{"formula": "Zr2WAu", "sg": "P4/mmm", "xc": "MACE-MPA-0 (machine-learned potential)", "cell volume V (Z = 1) [Å³]": 77.27}
{"formula": "Pb4Ir4O13", "sg": "F-43m", "xc": "DFT (r2SCAN)", "unit cell volume (84 atoms) [Å³]": 1080, "volume per atom [Å³]": 12.86}